DFT results

## SmPtAl (No. 62)
r2SCAN meta-GGA results
spectral width of the hyperbolic regime: 0.00 eV
interband ε2 averaged over 800–2500 nm: 42

## LaHfRh2 (No. 63)
r2SCAN meta-GGA results
spectral width of the hyperbolic regime: 0.00 eV
interband ε2 averaged over 800–2500 nm: 36

## TaZn2 (P63/mmc)
r2SCAN meta-GGA results
spectral width of the hyperbolic regime: 0.00 eV
interband ε2 averaged over 800–2500 nm: 44

## Mg3RhZn (No. 59)
r2SCAN meta-GGA results
spectral width of the hyperbolic regime: 0.00 eV
interband ε2 averaged over 800–2500 nm: 35

## AgZn3 (No. 187)
r2SCAN meta-GGA results
spectral width of the hyperbolic regime: 0.00 eV
interband ε2 averaged over 800–2500 nm: 44

## Ce2AmO6 (No. 164)
r2SCAN meta-GGA results
spectral width of the hyperbolic regime: 0.23 eV
interband ε2 averaged over 800–2500 nm: 1.6

## Li3AuGa2 (No. 141)
r2SCAN meta-GGA results
spectral width of the hyperbolic regime: 0.00 eV
interband ε2 averaged over 800–2500 nm: 29

## Sr2Pd3SnGe4 (No. 115)
r2SCAN meta-GGA results
spectral width of the hyperbolic regime: 0.00 eV
interband ε2 averaged over 800–2500 nm: 34